- MoGeO$_{4}$ in Pmmm: DFT-PBEsol (remark: doubtful) cell volume V (Z = 2) 124.1 Å³
- Na$_{2}$LiInI$_{4}$ in I4/mmm: SCAN conventional cell volume 554.3 Å³, number of atoms in the cell 16
- SnTiSe$_{4}$ in C2: r²SCAN+D3(BJ) unit cell volume (48 atoms) 1167 Å³
- TaW$_{2}$ in Fd$\bar{3}$m: PET-MAD-S 1.6 (machine-learned potential) conventional cell volume (24 atoms) 409.5 Å³, volume per atom 17.06 Å³
- CdSiAs$_{2}$ (cadmium silicon diarsenide) in R3m: DFT-PBEsol cell volume V (hexagonal axes, Z = 3) 295.0 Å³
- SrCa$_{2}$As$_{2}$ in P$\bar{3}$m1: SevenNet-l3i5 (machine-learned potential) cell volume (Z = 1) 155.9 Å³
- Y$_{3}$In in Pm$\bar{3}$m: DFT (r2SCAN) volume of the unit cell (4 atoms) 116.0 Å³
- Rb$_{2}$MnF$_{5}$ in P4/mmm: r²SCAN+U conventional cell volume 151.4 Å³, number of formula units Z 1
- SrSn$_{4}$Se$_{5}$ in Immm: PET-MAD-S 1.6 (machine-learned potential) volume of the unit cell 563.9 Å³, number of atoms in the cell 20
- Sr$_{3}$W$_{2}$O$_{9}$ in R$\bar{3}$c: MACE-MPA-0 (machine-learned potential) unit cell volume (hexagonal axes, 84 atoms) 1163 Å³
- Zn$_{4}$As$_{2}$S in P4/mmm: DFT-PBE unit-cell volume 138.9 Å³, number of formula units Z 1
- ZrO$_{2}$ (zirconium(IV) oxide) in C2/m: SevenNet-0 (machine-learned potential) volume of the unit cell 369.8 Å³, number of atoms in the cell 24, volume per atom 15.41 Å³
- Pt$_{4}$Ni$_{4}$Ga in I4/mmm: MACE-MPA-0 (machine-learned potential) unit-cell volume (18 atoms) 241.6 Å³, volume per atom 13.42 Å³
- CdGe$_{3}$O$_{7}$ in P$\bar{1}$: DFT (r2SCAN) unit cell volume (Z = 2) 252.1 Å³
- Pd$_{2}$GeSi in Pmc2$_{1}$: PET-MAD-S 1.6 (machine-learned potential) cell volume 124.0 Å³, number of formula units Z 2
- Ag$_{3}$Pd$_{3}$Sb$_{2}$ in I$\bar{4}$m2: DFT-PBEsol unit cell volume 274.0 Å³, number of formula units Z 2